DFT results

| Crystal | Symmetry | Method | Result |
|---|---|---|---|
| Ac$_2$O$_2$Te | P$\bar{3}$m1 | r2SCAN | conventional cell volume 125.5 Å³; number of atoms in the cell 5 |
| cesium rubidium oxide Cs$_2$RbO | C2/m | r2SCAN+rVV10 | volume of the conventional unit cell 793.0 Å³; number of atoms in the cell 16 |
| lutetium lead sulfide Lu$_3$PbS$_4$ | Pm$\bar{3}$m | SevenNet-0 (machine-learned potential) | unit cell volume (Z = 1) 172.2 Å³ |
| iridium nickel silicide IrNiSi$_4$ | R$\bar{3}$m | MACE-MPA-0 (machine-learned potential) | volume of the conventional unit cell (hexagonal axes, 18 atoms) 262.0 Å³; volume per atom 14.55 Å³ |